First-principles data

| Formula | Space group | Method | Result | observed |
|---|---|---|---|---|
| Na2S2O8 | P-1 | DFT (r2SCAN) | shear modulus 18.3 GPa; Young's modulus 46.9 GPa; Poisson ratio 0.28; density 2.58 g/cm³; hydrostatic bulk modulus 34.2 GPa; universal anisotropy index 1.5 | density = 2.4 g/cm³ (298 K) |
| ordered In0.75Ga0.25N | Cm | DFT (r2SCAN) | shear modulus 65 GPa; Young's modulus 171 GPa | - |
| SSe11 | C2 | r2SCAN+rVV10 | shear modulus 11 GPa; Young's modulus 28 GPa | - |
| MgCu2-type BaPd2 | - | DFT (r2SCAN) | shear modulus 26.3 GPa; Young's modulus 71.3 GPa; Poisson ratio 0.35; density 9.04 g/cm³; hydrostatic bulk modulus 81.7 GPa; universal anisotropy index 0.71 | - |
| Ba2AgGa4Al3 | P-4m2 | DFT (r2SCAN) | shear modulus 31.4 GPa; Young's modulus 79.2 GPa; Poisson ratio 0.26; density 5.39 g/cm³; hydrostatic bulk modulus 55.0 GPa; universal anisotropy index 0.20 | - |
| Co3Si2Zr | P6/mmm | DFT (r2SCAN) | shear modulus 144 GPa; Young's modulus 355 GPa; Poisson ratio 0.23; density 7.14 g/cm³; hydrostatic bulk modulus 218 GPa; universal anisotropy index 0.05 | - |
| InO4Ta | Cmmm | DFT (r2SCAN) | shear modulus 86.3 GPa; Young's modulus 226 GPa; Poisson ratio 0.31; density 8.06 g/cm³; hydrostatic bulk modulus 188 GPa; universal anisotropy index 2.7 | InO4Ta (wolframite, P2/c): bulk modulus = 179 GPa |
| BaAu2InBi | I-4m2 | r2SCAN+rVV10 | shear modulus 17.7 GPa; Young's modulus 48.4 GPa; Poisson ratio 0.37; density 10.4 g/cm³; hydrostatic bulk modulus 62.4 GPa; universal anisotropy index 1.0 | - |
| C4Ga2TaV8Zn3 | P-6m2 | DFT (r2SCAN) | shear modulus 100 GPa; Young's modulus 251 GPa | - |
| Ba5BrO12P3 | P63/m | DFT (r2SCAN) | shear modulus 30.9 GPa; Young's modulus 79.9 GPa; Poisson ratio 0.29; density 4.87 g/cm³; hydrostatic bulk modulus 63.9 GPa; universal anisotropy index 0.08 | - |
| NdOsSi3 | I4mm | DFT (r2SCAN) | shear modulus 69 GPa; Young's modulus 175 GPa | - |
| AuBa6Pt | P-31c | DFT (r2SCAN) | shear modulus 8 GPa; Young's modulus 19 GPa | - |